LiAlH4 [Cmmm] | r²SCAN | formation energy: -0.22 eV/atom [observed: LiAlH4 (P21/c): formation enthalpy -28.5 kcal/mol (298 K)]
Al2InSc2N5 [#107] | PBEsol | hole mass (harmonic mean over directions): 0.537 m_e | shear modulus (Hill average): 146.5 GPa | Young's modulus (Hill average): 356.0 GPa | elastic constant C11: 429.4 GPa | elastic constant C12: 64.54 GPa
Pt2ScY [#38] | r²SCAN | wavelength (dip in reflectance): 700 nm | reflectance (dip in reflectance): 44 %
Ga2InSbAs4 [#25] | PBEsol | lowest optical phonon at the zone centre (negative if imaginary): -30.52 cm⁻¹
GaRhZr4 [#97] | HSE06 (remark: without LO-TO splitting) | highest zone-center phonon: 240 cm-1
MnBa2SbSe5 [#36] | r²SCAN+rVV10 | quadrupole coupling size (Sb): 184 MHz | highest NQR line (Sb): 55.0 MHz
Y2CeTl3Te6 [#12] | r²SCAN+rVV10 | magnetic moment: 0.00 μB/atom
Ir2RuNi2 [#71] | r²SCAN | magnetisation: 0.25 T | spin polarisation at Fermi level: -27 %
PbFCl-type NdOCl, Cl vacancy (VCl) | r²SCAN with HSE06 band edges (remark: further charges may be stable) | emission width at 300 K (hole capture at charge 0): 0.51 eV
Zr3CN2 [P-3m1], on the lattice of Ti3CN2 | PBEsol | resistivity times mean free path, ρλ (along c): 7.179 10⁻¹⁶ Ω m²
Pu5S6 [#12] | r²SCAN | magnetisation: 1.19 T | spin polarisation at Fermi level: 81 %
CaAl2Si2-type Mg2BaAs2, As vacancy (VAs) | r²SCAN+rVV10 with HSE06 band edges (remark: further charges may be stable) | unpaired electrons (charge +2): 1 | unpaired electrons (charge +1): 0.00
CuPdAs6 [#12] | r²SCAN | electrons per atom (filled shells, Pd 4d): 9.1 | band centre from the Fermi level (filled shells, Pd 4d): -4.04 eV | electrons per atom (filled shells, Cu 3d): 9.6 | band centre from the Fermi level (filled shells, Cu 3d): -3.48 eV | electrons per atom (filled shells, As 4s): 1.7 | band centre from the Fermi level (filled shells, As 4s): -11.08 eV
film of MoSi2-type TaNi2(001) on cubic barium oxide (100) | r²SCAN+rVV10 | shortest distance across: 1.93 Å | interface dipole: 3.81 eV
Zn6Zr5Mg [#71] | r²SCAN | states at the Fermi level: 0.52 per eV per atom
MoSi2-type ZnTi2 | r²SCAN | density: 5.55 g/cm³ | energy above competing phases: -5 meV/atom | cohesive energy: 3.79 eV/atom | states at Fermi level: 0.90 per eV per atom
TiKCs2F6 [#71] | r²SCAN+U | energy above hull: 0.0 meV/atom | density: 4.11 g/cm³
LaOS [#64], T/K = 600 | r²SCAN | cubic forces at classical thermal displacements percent of harmonic: 23 | four phonon percent of heat carrying phonons scattering: 10 | tunnelling percent of conductivity: 11
KNaSmTaO5 [P4/nmm] | r²SCAN | bulk over shear modulus: 2.03 | longitudinal sound speed: 4.92 km/s | transverse sound speed: 2.69 km/s | mean sound speed: 2.99 km/s | Debye temperature: 363 K | minimum lattice thermal conductivity: 0.95 W/(m K)
Ba2ZnWO6 [Fm-3m] | r²SCAN | vibrational free energy (50 K): 55 meV/atom | vibrational free energy (100 K): 53 meV/atom | vibrational free energy (200 K): 40 meV/atom | vibrational free energy (298 K): 19 meV/atom | vibrational free energy (600 K): -83 meV/atom | vibrational free energy (1000 K): -275 meV/atom
B4 ZnO, F dopant on an O site paired with a Cu dopant on a Zn site (FO–CuZn) | HSE06 | net spin moment (charge +1): 1 μB | net spin moment (charge 0): 0 μB
amorphous Na2O-SiO2 (molar ratio 33.9:66.1) | r²SCAN+rVV10 (remark: a learned potential made the glass) | electronic dielectric constant: 2.24 | static dielectric constant: 6.70
Al2Cu2TeSe3 [#5], Al on the Cu site (AlCu), growth conditions giving the lowest defect formation energy | r²SCAN with HSE06 band edges (remark: further charges may be stable) | formation energy with Fermi level in mid gap: 1.77 eV
NbHfN2 [#164], superlattice with 2/2 periodicity | r²SCAN | resistivity at 300 K: 66.3 μΩ cm
Ag2CdGeTe3Se [Cm], Te vacancy, site 4b at 0.12 0.23 0.73, in the growth that favours it most | r²SCAN+rVV10 with HSE06 band edges (remark: further charges may be stable) | formation energy with Fermi level in mid gap: 1.60 eV
Ru2TiSc [#225] | r²SCAN | interband ε2 (3 eV): 28 | interband ε2 (5 eV): 15
ZrTiSe3 [C2/m] | r²SCAN | electrons per atom (filled shells, Zr 4d): 2.9 | electrons per atom (filled shells, Ti 3d): 2.8 | band centre from the Fermi level (filled shells, Ti 3d): -2.40 eV | electrons per atom (filled shells, Se 4p): 4.6 | band centre from the Fermi level (filled shells, Se 4p): -3.94 eV
Bi2Pd5Sb2 [#12] | r²SCAN | interband ε2 (0.5 eV): 90 | interband ε2 (0.75 eV): 62 | interband ε2 (1 eV): 44 | interband ε2 (1.25 eV): 31 | interband ε2 (1.5 eV): 25 | interband ε2 (2 eV): 21
O3-VLiO2 | HSE06 | Debye temperature: 698 K
MgO [Fm-3m], F on O's site next to N on O's site | HSE06 | transition level above valence band (+2/+1): 0.61 eV | transition level below conduction band (+2/+1): 5.93 eV | transition level above valence band (+1/0): 1.99 eV | transition level below conduction band (+1/0): 4.55 eV
Sr2V0.875Ti0.125O4 [I4/mmm], random alloy | r²SCAN+U | mean sizes of spin moments in atomic spheres (V): 0.77 μB
CdP4 [#14], holes in the valence band | HSE06 + spin-orbit coupling | Seebeck coefficient at 600 K (doping 1e+18 per cm³): 491 μV/K | Seebeck coefficient at 600 K (doping 1e+19 per cm³): 304 μV/K | Seebeck coefficient at 600 K (doping 1e+20 per cm³): 172 μV/K | Seebeck coefficient at 600 K (doping 1e+21 per cm³): 67 μV/K